Computed values

CdSSe (Se content 43.75%)/CdMgSe (Cd content 81.25%) heterojunction, pseudomorphic on GaSb(110)
functional: HSE06 + spin-orbit coupling
CBM of Cd0.8125Mg0.1875Se relative to CdS0.5625Se0.4375: 0.230 eV
VBM of CdS0.5625Se0.4375 relative to Cd0.8125Mg0.1875Se: -0.072 eV
computed band gap Eg of CdS0.5625Se0.4375: 1.557 eV
computed band gap Eg of Cd0.8125Mg0.1875Se: 1.715 eV

BaGe2S5 [No. 227]
functional: r²SCAN+rVV10
valence-band separation Ev1 − Ev2: 0.00 eV

PbFe2(P2O7)2 [P-1]
functional: hybrid DFT (HSE06)
computed Eg: 3.73 eV

Rb2SiH6 [Fm-3m], -3% biaxial strain in the (111) plane, other dimensions held
functional: hybrid DFT (HSE06)
conduction-band effective mass: 0.43 m0

Hg4BeSe5 [No. 82], hydrogen interstitial (H_i)
functional: a hydrogen-like model (on r²SCAN+rVV10's band mass)
remark: a hydrogen-like estimate
HSE06 donor ionization energy: 0.00 eV
deepest defect level from the nearest band edge (HSE06): 0.00 eV

FeIrB [No. 43]
functional: r²SCAN+rVV10
near-Fermi-level density of states (DOS, window half-width ≈ 0.4 eV): 0.475 states/eV per atom
near-EF spin polarization: -53.75 %
largest local magnetic moment (spin contribution): 2.976 Bohr magnetons

Y5ScAl4 [P4/mmm]
functional: DFT (r2SCAN)
absorptive part of the interband relative permittivity at 3 eV: 15
absorptive part of the interband relative permittivity at 5 eV: 4.2

Sr3V2Se7 [No. 139]
functional: DFT (PBEsol)
near-Fermi-level density of states (DOS, window half-width ≈ 0.4 eV): 0.586 states/eV per atom
near-EF spin polarization: 67.60 %
largest local magnetic moment (spin contribution): 1.180 Bohr magnetons

ordered Ga0.5Al0.5P [No. 166], +2% biaxial strain in the (0001) plane
functional: GFN1-xTB (tight binding)
lowest zone-center optical phonon frequency (negative if imaginary): 49.94 cm-1

TlPbO(AsO4) [No. 15]
functional: DFT (r2SCAN)
electron effective mass at 7° from the c axis: 1.1 m0
conduction-band effective mass 7° off the bc-plane normal: 2.1 m0
electron effective mass along the b axis: 4.1 m0

C28H22Br4O4 [P-1]
functional: r²SCAN+rVV10
valence-band separation Ev1 − Ev2: 0.27 eV

NbV2S [No. 63]
functional: DFT (r2SCAN)
heat of formation: -0.63 eV per atom

C9H8Br2O3 [No. 4]
functional: r²SCAN+rVV10
shear modulus of elasticity: 7.2 GPa
elastic modulus (E): 18.8 GPa
Poisson's ratio (μ): 0.30
theoretical density: 2.27 g cm⁻³
B: 15.8 GPa
universal anisotropy index A^U: 1.3

Sc3Ir2Hg3 [No. 189], on the lattice of Sc3Ir2Ag3
functional: hybrid DFT (HSE06)
computed Eg: 0.00 eV

monoclinic magnesium metagermanate (11-1)/wurtzite-stannite Cu2MgSiSe4(010) stack
functional: r²SCAN+rVV10
work of separation: 0.571 J/m^2
minimum atom–atom distance between film and substrate: 2.18 Å
interface dipole: -0.374 eV

MnSnVSe3 [Cmcm]
functional: DFT (r2SCAN)
manganese electric field gradient (Vzz): 2.00 ×10²¹ V/m²
quadrupole asymmetry parameter for manganese: 0.75
magnitude of CQ(Mn): 16.0 MHz
highest pure quadrupole resonance frequency of manganese: 4.40 MHz
tin electric field gradient (Vzz): 10.5 ×10²¹ V/m²
quadrupole asymmetry parameter for tin: 0.47